DFT results

orthorhombic BaSrAg4Ge2Si2 (space group Amm2, No. 38) by PBEsol → unit cell volume 416.7 Å³, number of formula units Z 2
trigonal BaPdNpO6 (space group P-31c, No. 163) by r2SCAN → unit cell volume 292.5 Å³, number of formula units Z 2
trigonal CoAu3Al4 (space group P-3m1, No. 164) by LDA → unit cell volume (Z = 1) 131.7 Å³
Mg4Mo3O12 (space group Pnma) by r²SCAN+U → unit cell volume (Z = 4) 931.0 Å³, volume per atom 12.25 Å³
rhombohedral Ge2SeTe (space group R-3m, No. 166) by LDA → unit cell volume (hexagonal axes) 278.0 Å³, number of formula units Z 3
orthorhombic CoTl2 (space group Fddd, No. 70) by PBEsol → unit cell volume (48 atoms) 923.0 Å³, volume per atom 19.23 Å³
face-centered cubic Cu by PBE+D3(BJ) → unit cell volume 45.75 Å³, number of atoms in the cell 4
CsK2Cd3As3 (space group P-62m) by HSEsol → unit cell volume 281.4 Å³, number of formula units Z 1